First-principles data

Formula & Symmetry & Method & Mean energy of a set of vacancies [eV] \\
\hline
LuMn$_{6}$Al$_{6}$ & Imm2 & r2SCAN & 1.94 \\
Pr$_{3}$Au$_{4}$Si$_{4}$ & Immm & r2SCAN & 1.53 \\